According to r²SCAN, Ti3Bi [P21/m, No. 11] has a distance to the convex hull of 31 meV atom⁻¹, an E_coh of 4.24 eV/atom, a DOS(EF) of 1.02 per eV per atom, a γ_band of 9.60 mJ/(mol K²), a density of 7.74 g/cm³ and a formation energy E_f calculated with spin–orbit coupling (SOC) of -0.126 eV/atom.
According to r2SCAN+rVV10, HfVSe4 [C2/m, No. 12] has a distance to the convex hull of 54 meV atom⁻¹, an E_coh of 4.89 eV/atom, a DOS(EF) of 0.25 per eV per atom, a γ_band of 3.60 mJ/(mol K²), a density of 6.59 g/cm³ and a formation energy E_f calculated with spin–orbit coupling (SOC) of -1.151 eV/atom.
At the r2SCAN+U level, TaVMoO6 [P-31c, No. 163] shows a distance to the convex hull of 74 meV atom⁻¹, a DOS(EF) of 0.03 per eV per atom, a γ_band of 0.63 mJ/(mol K²), a density of 7.06 g/cm³ and a formation energy E_f calculated with spin–orbit coupling (SOC) of -2.580 eV/atom.
According to r²SCAN, Sc4MgAgAl2 [R-3m, No. 166] has a distance to the convex hull of 6 meV atom⁻¹, an E_coh of 3.82 eV/atom, a DOS(EF) of 0.73 per eV per atom, a γ_band of 13.68 mJ/(mol K²) and a density of 3.73 g/cm³.
According to r²SCAN, Nb4InC2P [P-6m2] has a distance to the convex hull of 8 meV atom⁻¹, an E_coh of 6.56 eV/atom, a DOS(EF) of 0.46 per eV per atom, a γ_band of 8.64 mJ/(mol K²) and a density of 7.60 g/cm³.
At the r²SCAN level, YPtZn [P-62m, No. 189] shows a distance to the convex hull of 14 meV atom⁻¹, an E_coh of 4.78 eV/atom, a DOS(EF) of 0.77 per eV per atom, a γ_band of 5.46 mJ/(mol K²), a density of 9.92 g/cm³ and a formation energy E_f calculated with spin–orbit coupling (SOC) of -1.007 eV/atom.
At the r²SCAN level, NiPdB [P21/m, No. 11] shows a distance to the convex hull of 83 meV atom⁻¹, an E_coh of 5.18 eV/atom, a DOS(EF) of 0.45 per eV per atom, a γ_band of 3.18 mJ/(mol K²) and a density of 9.27 g/cm³.
According to r²SCAN, LaYNi2 [Amm2, No. 38] has a distance to the convex hull of 16 meV atom⁻¹, an E_coh of 4.64 eV/atom, a DOS(EF) of 0.69 per eV per atom, a γ_band of 6.52 mJ/(mol K²) and a density of 6.74 g/cm³.
At the r2SCAN+rVV10 level, Y2TeSe [P63/mmc, No. 194] shows a distance to the convex hull of 0.0 meV atom⁻¹, an E_coh of 5.32 eV/atom, a DOS(EF) of 0.27 per eV per atom, a γ_band of 2.52 mJ/(mol K²), a density of 6.10 g/cm³ and a formation energy E_f calculated with spin–orbit coupling (SOC) of -1.844 eV/atom.
At the r²SCAN level, YRh4CuSn2 [R-3m] shows a distance to the convex hull of 22 meV atom⁻¹, an E_coh of 5.11 eV/atom, a DOS(EF) of 0.34 per eV per atom, a γ_band of 6.48 mJ/(mol K²), a density of 10.16 g/cm³ and a formation energy E_f calculated with spin–orbit coupling (SOC) of -0.565 eV/atom.
According to r²SCAN, Ba2RhAuGa [P4/nmm, No. 129] has a distance to the convex hull of 26 meV atom⁻¹, an E_coh of 3.84 eV/atom, a DOS(EF) of 0.45 per eV per atom, a γ_band of 5.30 mJ/(mol K²), a density of 6.84 g/cm³ and a formation energy E_f calculated with spin–orbit coupling (SOC) of -0.676 eV/atom.
According to r²SCAN, Pd3Au2Zn2 [C2/m, No. 12] has a distance to the convex hull of 63 meV atom⁻¹, an E_coh of 3.50 eV/atom, a DOS(EF) of 0.35 per eV per atom, a γ_band of 5.81 mJ/(mol K²), a density of 13.09 g/cm³ and a formation energy E_f calculated with spin–orbit coupling (SOC) of -0.345 eV/atom.